rhombohedral CoMg3Cl8 (space group #166), T/K = 300 | r2SCAN+U+rVV10 | grain-interior phonon thermal conductivity parallel to a at 100 nm grain size 5.1 W/m·K | lattice thermal conductivity κ_L of an individual 100 nm crystallite along the b axis 5.1 W/m·K | lattice thermal conductivity κ_L of an individual 100 nm crystallite along the c axis 0.83 W/m·K
orthorhombic AgRbSe4 (space group #19), T/K = 300 | r2SCAN+rVV10 | grain-interior phonon thermal conductivity parallel to a at 100 nm grain size 0.46 W/m·K | lattice thermal conductivity κ_L of an individual 100 nm crystallite along the b axis 0.29 W/m·K | lattice thermal conductivity κ_L of an individual 100 nm crystallite along the c axis 0.30 W/m·K
trigonal HfSrTeO6 (space group #163), T/K = 300 | r2SCAN | grain-interior phonon thermal conductivity parallel to a at 100 nm grain size 4.6 W/m·K | lattice thermal conductivity κ_L of an individual 100 nm crystallite along the b axis 4.6 W/m·K | lattice thermal conductivity κ_L of an individual 100 nm crystallite along the c axis 2.2 W/m·K
monoclinic HoNaP2O7 (space group #14), T/K = 300 | r2SCAN | grain-interior phonon thermal conductivity parallel to a at 100 nm grain size 0.97 W/m·K | lattice thermal conductivity κ_L of an individual 100 nm crystallite along the b axis 1.1 W/m·K | lattice thermal conductivity κ_L of an individual 100 nm crystallite along the c axis 1.2 W/m·K
orthorhombic SnRhAuS3 (space group #63), T/K = 300 | r2SCAN (remark: metallic, and in good metals electrons carry most of the heat; the lattice part leaves out scattering by electrons, so may be too high) | grain-interior phonon thermal conductivity parallel to a at 100 nm grain size 1.7 W/m·K | lattice thermal conductivity κ_L of an individual 100 nm crystallite along the b axis 0.41 W/m·K | lattice thermal conductivity κ_L of an individual 100 nm crystallite along the c axis 1.2 W/m·K
monoclinic Ho2Te4O11 (space group #15), T/K = 300 | r2SCAN | grain-interior phonon thermal conductivity parallel to a at 100 nm grain size 2.4 W/m·K | lattice thermal conductivity κ_L of an individual 100 nm crystallite along the b axis 1.9 W/m·K | lattice thermal conductivity κ_L of an individual 100 nm crystallite along the c axis 1.6 W/m·K
orthorhombic NbRhSr4O8 (space group #65), T/K = 300 | r2SCAN | grain-interior phonon thermal conductivity parallel to a at 100 nm grain size 3.0 W/m·K | lattice thermal conductivity κ_L of an individual 100 nm crystallite along the b axis 2.2 W/m·K | lattice thermal conductivity κ_L of an individual 100 nm crystallite along the c axis 2.9 W/m·K
tetragonal Sc2Nd2BaO7 (space group #136), T/K = 600 | r2SCAN | grain-interior phonon thermal conductivity parallel to a at 100 nm grain size 2.0 W/m·K | lattice thermal conductivity κ_L of an individual 100 nm crystallite along the b axis 2.0 W/m·K | lattice thermal conductivity κ_L of an individual 100 nm crystallite along the c axis 1.8 W/m·K